Computed values

Q: What does r2SCAN's bands fitted to HSE06's (with spin-orbit coupling) give for Zn2AuInTe4 in Pc (temperature: 300, bands: hse06, carriers: electrons, doping: 19)?
A: The HSE06 band gap of the underlying bands, including spin–orbit coupling is 0.87 eV.